compound & space group & system & theory & remark & result \\
\hline
orthorhombic ScPdIn2 & Cmcm, No. 63 & (0 0 1) surface, 7.3 Å film & HSE12s & doubtful: the differences between the cells may be largely numerical noise or rounding & E_vac − E_F 4.03 eV \\
tetragonal SrMgTe2 & I4/mcm, No. 140 & - & r2SCAN+rVV10 & - & shear modulus of elasticity 21 GPa; Young's modulus 54 GPa \\
Nb7Ru & Im-3m & - & HISS & without LO-TO splitting & ω_max(Γ) 251 cm⁻¹ \\
hexagonal Zr3Rh3Zn2 & P63/mcm, No. 193 & - & r2SCAN & - & volume-specific absorption cross-section σ_abs/V of a small sphere in H₂O (400–700 nm) 15 μm²/μm³; volume-specific absorption cross-section σ_abs/V of a small sphere in H₂O (700–1350 nm) 4.7 μm²/μm³ \\
rutile cobaltous fluoride & - & - & r2SCAN+rVV10 & in its own antiferromagnetic order & magnetization M 0.00 μ_B/atom \\
orthorhombic RbLiNpSe3 & Cmcm, No. 63 & - & r2SCAN+rVV10 & - & selenium 4p band centre (filled states only, valence band top at zero) -1.71 eV \\
C6H8N3O5Re & P-1 & at 6 GPa & r2SCAN+D3(BJ) & doubtful: two programs disagree under rVV10 & shortest Re–neighbor distance in the first coordination shell 1.712 angstrom \\
CaPtIn & Pnma & (210) surface, ending in Pt over Ca & r2SCAN & - & γ_surf 0.85 J m⁻² \\
trigonal AgIn2GaF6 & P-3m1, No. 164 & - & HSE06 & - & calculated E_g (direct) 3.931 eV \\
Cs3Cu2MnCl8 & P21/m & - & r2SCAN+U+rVV10 & - & formation energy per atom -1.59 eV atom⁻¹ \\
monoclinic HfS3 (hafnium trisulphide) & P21/m, No. 11 & Se-on-S substitution (Se_S), site 2e at 0.62 0.25 0.83, in the growth that favours it most & r2SCAN+rVV10 with HSE06 band edges & - & energy of defect formation with the Fermi level at the gap centre 0.14 eV \\
trigonal Ba3Te2S & P-3m1, No. 164 & conduction-band electrons & HSE06+SOC & - & (PF/τ)_max (300 K) 10 ×10¹⁰ W/(m K² s); (PF/τ)_max (600 K) 29 ×10¹⁰ W/(m K² s); (PF/τ)_max (900 K) 49 ×10¹⁰ W/(m K² s) \\